InVO4 (indium vanadium oxide) [Cmmm]
functional: MACE-MPA-0+D3(BJ) (machine-learned potential)
volume of the conventional unit cell (12 atoms): 138.4 Å³
volume per atom: 11.53 Å³

C8HfSi7 [R3m]
functional: PBE
unit cell volume (hexagonal axes): 536.0 Å³
number of formula units Z: 3